First-principles data

Formula & Space group & System & Functional & Remark & Result \\
\hline
La-Cu-Ga compound La2Cu3Ga5 & Ibam, orthorhombic & - & r2SCAN meta-GGA & - & volume 18.6 Å³ per atom \\
ordered GdCoSi2.5Ge0.5 & Amm2, orthorhombic & - & HISS & - & density of states within about 0.4 eV of the Fermi level 0.220 states/eV per atom; spin polarisation near the Fermi level 2.86 %; largest spin moment on one atom 7.073 μB; energy of mixing from GdCoSi3 and GdCoGe3 in the I4mm structure -1.114 meV/atom \\
O6Sc2Se & P321, trigonal & - & r2SCAN meta-GGA & - & mean Bader basin volume (Sc) 8.6 Å³; mean Bader basin volume (Se) 6.0 Å³; mean Bader basin volume (O) 12.7 Å³ \\
silver molybdenum chloride AgMoCl4 & C2/c, monoclinic & - & r2SCAN+U+rVV10 & - & energy above hull 24 meV/atom; density 3.94 g/cm³ \\
Au-Pd compound Au3Pd2 & Immm, orthorhombic & - & SevenNet-0 (machine-learned potential) & without LO-TO splitting & highest zone-center phonon frequency 131 cm⁻¹ \\
cesium manganese oxide Cs3MnO3 & P-1, triclinic & (011) surface plane, top layer Cs, then Cs and Cs & r2SCAN+U & The ionisation energy lies outside the usual range, so it may be wrong & surface energy 0.13 J/m² \\
aluminum sulfide AlS & P63/mmc, hexagonal & - & rev-vdW-DF2 & - & calculated band gap 1.53 eV \\
AsNTi3 & Cmcm, orthorhombic & - & r2SCAN meta-GGA & - & elastic constant (C44) 107 GPa; elastic constant (C55) 124 GPa; elastic constant (C66) 143 GPa \\